Computed values

When CaBi2O6 (space group P-31m) (-0.5% biaxial strain in the (0001) plane) is calculated with MACE-MPA-0 (machine-learned potential), the lowest optical phonon frequency at Γ (imaginary shown as negative) is 67.24 cm-1. We ran DFT-r2SCAN on α-quartz SiO2 (space group P3_221) and found that its lowest optical phonon frequency at Γ (imaginary shown as negative) is 129.3 cm-1. We ran DFT-r2SCAN on VRuO4 (space group Cmmm) (on the lattice of TaRuO4) and found that its lowest optical phonon frequency at Γ (imaginary shown as negative) is -319.7 cm-1. We ran PET-OMat-S (machine-learned potential) on Hg4CdSe2Te3 (space group Imm2) (-1% biaxial strain in the (010) plane) and found that its lowest optical phonon frequency at Γ (imaginary shown as negative) is 18.20 cm-1. We ran DFT-HSE06 on RbNiSe2 (space group I-4m2) and found that its lowest optical phonon frequency at Γ (imaginary shown as negative) is 71.22 cm-1. We ran DFT-r2SCAN on ordered Ge0.5Si4.5C (space group Pmm2) and found that its lowest optical phonon frequency at Γ (imaginary shown as negative) is 89.41 cm-1. We ran r2SCAN+rVV10 on CuSn3O4 (space group Pmm2) and found that its lowest optical phonon frequency at Γ (imaginary shown as negative) is 85.24 cm-1. When LiLu2NbO6 (space group P2_1/c) is calculated with SevenNet-0 (machine-learned potential), the lowest optical phonon frequency at Γ (imaginary shown as negative) is -59.21 cm-1. We ran DFT-PBEsol on AgAlSe2 (space group P4_2/m) and found that its lowest optical phonon frequency at Γ (imaginary shown as negative) is 28.32 cm-1. When Mg2Zn4Se3Te3 (space group P3m1) is calculated with DFT-PBEsol, the lowest optical phonon frequency at Γ (imaginary shown as negative) is 21.50 cm-1. When Pb3ZnTe4 (space group C2/m) is calculated with PET-OMAD-S (machine-learned potential), the lowest optical phonon frequency at Γ (imaginary shown as negative) is 37.13 cm-1. When Co4CuAgAl2 (space group Cmmm) (+4.5% biaxial strain in the (001) plane) is calculated with DFT-HSE06 (remark: doubtful: the run may have ended in a false, metastable or unconverged electronic or spin state), the lowest optical phonon frequency at Γ (imaginary shown as negative) is -1066 cm-1.